## Ga$_{3}$Al$_{4}$P$_{3}$Sb$_{4}$ in Cm, monoclinic
PBEsol results
computed widest gap near the Fermi level: 0.581 eV
computed gap between filled and empty levels: 0.581 eV

## Y$_{4}$PtAl$_{3}$ in Pmm2, orthorhombic
WC results
computed band gap: 0.00 eV

## Cu$_{5}$PuBr$_{12}$ in C2/m, monoclinic
r²SCAN+rVV10 results
magnetisation: 0.075 T
spin polarisation at Fermi level: 97 %

## BaSb2B4O12 in C2/c
r2SCAN results
highest mode slope: 6.0 cm-1/GPa
highest mode Gruneisen parameter: 0.34
least Gruneisen parameter of modes from 50 cm-1: -0.21
bulk modulus: 79 GPa

## film of Ag(001) on NbC(001) (rock salt structure)
r²SCAN+rVV10 results
work of separation: 1.64 J/m²
work of adhesion (at most twice the metal's surface energy): 1.64 J/m²
contact angle: 74 degrees
spacing: 2.44 Å

## BaGe$_{2}$F$_{6}$ in C2/c, monoclinic, calculated at 300 K
r2SCAN results
cubic forces at classical thermal displacements percent of harmonic: 21
four phonon percent of heat carrying phonons scattering: 20
tunnelling percent of conductivity: 37

## Ti$_{2}$Ge in Pnma, orthorhombic
r2SCAN results
resistivity times mean free path along worst axis: 60.3 ×10⁻¹⁶ Ω m²

## cubic ZnS, (Cl$_\text{S}$–Va$_\text{S}$) defect complex
HSE06 results
metastable transition level above valence band (+3/+2): 1.49 eV
metastable transition level below conduction band (+3/+2): 1.88 eV
metastable transition level above valence band (+2/+1): 0.69 eV
metastable transition level below conduction band (+2/+1): 2.68 eV

## amorphous N$_{0.5714}$Si$_{0.4286}$, Pd$_\text{Si}$, averaged over sites
HSE06 results
remark: this method missed its lab check in oxides; a learned potential made the glass; only 1 of 6 sites gave a value
vertical level above valence band (charge 0 to +1): 0.17 eV
vertical level below conduction band (charge 0 to +1): 3.93 eV

## tetragonal double perovskite Sr$_{2}$ZnWO$_{6}$
r2SCAN results
electron Frohlich coupling: 4.15
electron polaron binding: 293 meV
electron polaron mass: 6.6 m_e
mean longitudinal polar phonon: 67 meV

## film of Pt(001) on ZrO$_{2}$(110) (polar orthorhombic hafnia structure)
r²SCAN+rVV10 with HSE06 band edges results
electron barrier: 2.83 eV

## Mg2TeSe in I-42d
r²SCAN+rVV10 results
rms displacement along one axis at 298 K (Mg): 0.131 Å
rms displacement along one axis at 298 K (Te): 0.123 Å
rms displacement along one axis at 298 K (Se): 0.119 Å